With PBEsol, we obtain for Rh2NiCuAl4 (Amm2) (10 GPa) a calculated band gap of 0.0 eV.
With LDA, we obtain for ordered GaSb0.75As0.25 (P3m1) a mean atomic volume of 26 A^3/atom.
With r2SCAN, we obtain for ScCo3B (Pm-3m) a color coordinate L* of 78, a colour parameter a* of -2, a b* coordinate in CIELAB colour space of 3 and a chroma (C*_ab) of 3.
Calculations on Ti4Co4Ge7 (3 1 0) (I4/mmm) (spin-unpolarized) with r2SCAN yield a vacuum work function of 4.4 eV.
With r2SCAN with HSE06 band edges, we obtain for substitutional P on the S site in RbPt2S3 (R-3m) a photoluminescence linewidth at 300 K for recombination of a valence-band hole with the defect in charge state -1 of 0.34 eV.
Calculations on Sc7Zr2 (Cmcm) with r2SCAN yield a ⟨V_Bader⟩(Sc) of 17.9 Å3 and a ⟨V_Bader⟩(Zr) of 45.6 Å3.
With HSE06, we obtain for Sc2NbZn (P4/mmm) ((100)-plane biaxial strain: -3.6%) a lowest zone-centre optic mode frequency (negative when imaginary) of 137.7 cm-1.
Calculations on C14H15NO2S (P-1) with r2SCAN+rVV10 yield a carbon 2p occupation number per atom of 2.9, a C 2p-band center vs. VBM (occupied states) of -4.10 eV, a hydrogen 1s occupation number per atom of 0.7, a H 1s-band center vs. VBM (occupied states) of -5.15 eV, an oxygen 2p occupation number per atom of 4.8 and an O 2p-band center vs. VBM (occupied states) of -3.25 eV.
With r2SCAN, we obtain for Sr2Pt4ZnSi3 (P-4m2) a Fermi-level density of states g(E_F) in the presence of SOC of 0.48 per eV per atom.
Calculations on substitutional Ge on the As site in BeAs2 (C2/c) (8f site, fractional coordinates 0.24, 0.31, 0.25) with DD-RSH-CAM yield a (−1/0) acceptor level above the valence band of 0.03 eV and a (−1/0) acceptor level below the conduction band of 0.98 eV.
With r2SCAN, we obtain for TaMoRuPt (Pmmm) a bulk modulus B_0 of 284 GPa.
With HSE06, we obtain for substitutional N on the O site in TiO2 glass (mean value for the sites sampled) (remark: this method missed its lab check; a learned potential made the glass) a vertical charge transition level above the VBM, charge 0 to +1 of 0.35 eV, a vertical (Franck–Condon) 0 → +1 transition level below the CBM of 3.89 eV, a vertical charge transition level above the VBM, charge 0 to -1 of 3.17 eV, a vertical (Franck–Condon) 0 → -1 transition level below the CBM of 1.07 eV, a vertical charge transition level above the VBM, charge -1 to 0 of 0.74 eV and a vertical (Franck–Condon) -1 → 0 transition level below the CBM of 3.50 eV.
With LDA, we obtain for a neutral interstitial H atom in Sn3Ge3Si (Cm) (42-site supercell, all Δμ = 0 relative to the elemental phases) (remark: doubtful: it includes the strain energy of another functional's geometry) a ΔE_f of 0.4 eV.
Calculations on a neutral Ni vacancy in half-Heusler HfNiSn (F-43m) with r2SCANh yield a change in total cell magnetization due to one vacancy of 0.00 Bohr magnetons.
With r2SCAN, we obtain for YZn3Ga4 (P4/mmm) a density of electronic states g(E) within roughly 0.2 eV on either side of the Fermi level of 0.165 states/eV per atom.
With HSE06, we obtain for the neutral O vacancy in YSO (Cmce) (36 atoms per supercell) an average outward relaxation of the first-neighbor shell around the defect of 0.043 angstrom and a largest atomic shift in the host crystal of 0.063 angstrom.
With r2SCAN+rVV10, we obtain for the 121Sb Mössbauer spectrum of CsRb2Sb2Br9 (P-3m1) a Sb Mössbauer shift δ (w.r.t. InSb) of -8.66 mm/s, an e²qQ for Sb of 1.75 mm/s, a principal component of the electric field gradient at the antimony site of -3.99 ×10²¹ V/m² and an electric field gradient asymmetry η at the antimony nucleus of 0.00.
With TM, we obtain for Fe9Zn2Cd (Cmmm) (remark: doubtful: it includes the strain energy of another functional's geometry) a formation energy from the elements of 0.2 eV atom⁻¹.
With HSE06 + SOC, we obtain for holes in CuInGeSe4 (I-4) a thermoelectric power at 600 K and a carrier density of 1e+18 cm⁻³ of 633 μV K⁻¹, a thermoelectric power at 600 K and a carrier density of 1e+19 cm⁻³ of 438 μV K⁻¹, a thermoelectric power at 600 K and a carrier density of 1e+20 cm⁻³ of 262 μV K⁻¹ and a thermoelectric power at 600 K and a carrier density of 1e+21 cm⁻³ of 126 μV K⁻¹.
Calculations on the (100) surface of Sc5Ge2Te2 (Cmce) with PBEsol yield a surface energy σ of 0.6 J/m2.
Calculations on LiScInAl (Pmmm) with AM05 yield a mean atomic volume of 19 A^3/atom.
With r2SCAN with HSE06 band edges, we obtain for substitutional Sm on the Sn site in Be2SnGeP4 (I-4) (in the growth environment that most promotes this defect) a defect formation enthalpy with the Fermi energy at midgap of 2.63 eV.
With r2SCAN + SOC, we obtain for C5H4AgN2O6Re (P21/c) a r2SCAN E_g w/ SOC of 1.58 eV.
Calculations on Na2HfBr6 (P-31m) with r2SCAN+rVV10 yield an exfoliation energy (E_exf) of 9.6 meV/Å², a per-atom exfoliation energy of 46 meV/atom and an exfoliation energy relative to a lower-energy bulk stacking of 10.3 meV/Å².
With r2SCAN, we obtain for CsNiI3 (P63/mmc) a maximum magnetic moment on an individual atom of 1.44 Bohr magnetons, a μ_0M of 0.00 T and an E(lowest non-FM order) − E(FM) of -11 meV per magnetic atom.
Calculations on Hf6Sn2O (P4/mnc) with r2SCAN, for the best-conducting or the mean polarisation (remark: above a zero of ε1 at 0.40 eV that is too damped to count) yield a first plasmon energy E_p (best-conducting or mean polarisation) of 16.78 eV.
Calculations on Co migration by the interstitial mechanism in ZnS (zinc-blende, charge +2, unpaired electrons: 3) with HSE06 (remark: this method missed its lab check) yield an E_mig for diffusion in three dimensions of 0.72 eV.
Calculations on NiAl3 (Pmmm) (-0.8% biaxial strain in the (001) plane) with r2SCAN (remark: without LO-TO splitting) yield a highest-frequency Γ mode without LO–TO splitting of 389 cm-1.
With r2SCAN+rVV10, we obtain for Cs3TlU2Se6 (C2/m) a principal component of the electric field gradient at the thallium site of 12.0 ×10²¹ V/m² and an electric field gradient asymmetry η at the thallium nucleus of 0.38.
Calculations on Ru2PdNiSiGe3 (P1) (P1 atomic arrangement with 17% mixed pairs) with HSE06 (remark: doubtful: it includes the strain energy of another functional's geometry) yield a relative energy vs. Cm ordering of -6.611 meV/atom.
With r2SCAN+U, we obtain for AgMgNiCl6 (C2/c) a principal component of the electric field gradient at the nickel site of 2.77 ×10²¹ V/m², an electric field gradient asymmetry η at the nickel nucleus of 0.10, an absolute value of the nuclear quadrupole coupling constant of nickel of 10.9 MHz and a highest Ni NQR frequency of 5.44 MHz.
Calculations on conduction-band electrons in Sr3Ga3Ge2SbO14 (P321) with HSE06 + SOC yield a thermoelectric power at 900 K and a carrier density of 1e+18 cm⁻³ of -516 μV K⁻¹, a thermoelectric power at 900 K and a carrier density of 1e+19 cm⁻³ of -320 μV K⁻¹ and a thermoelectric power at 900 K and a carrier density of 1e+20 cm⁻³ of -142 μV K⁻¹.